compound & symmetry & method & cell volume per atom [Å³ per atom] \\
\hline
Ag-Cd-In compound Ag3CdIn4 & R-3m & r²SCAN+rVV10 & 21.0 \\
Al4InNAs4 & Imm2 & r²SCAN & 20.5 \\